Calculated properties

[r2SCAN+rVV10] CuC4N10H10Br2 in P-1: net magnetic moment μ = 0.04 Bohr magnetons per atom
[HSE06] trigonal Hf₂Nb₃CrN₆ (hafnium niobium chromium nitride) in P3m1: net magnetic moment μ = 0.16 Bohr magnetons per atom
[r²SCAN] Zr4FePt in I422: net magnetic moment μ = 0.37 Bohr magnetons per atom
[r²SCAN] cubic LiMn₃Te₄ (lithium manganese telluride) in P4̄3m: net magnetic moment μ = 1.75 Bohr magnetons per atom